Simulation summary

compound & symmetry & method & remark & AFM ordering temperature (T$_N$) [K] & mean-field critical temperature [K] & energy span of the magnon dispersion [meV] & maximum spin-wave velocity [km/s] & lowest magnon propagation speed [km/s] \\
\hline
YFeAl4 & Pmma & r2SCAN meta-GGA & The state that began with all its spins parallel has moments of quite other sizes, and lies 33 meV per spin above this order in r2SCAN, which is far less than in the model. So its spins don't follow the model, and none of these values can be relied on & 378 & 470 & 348 & 130 & 91 \\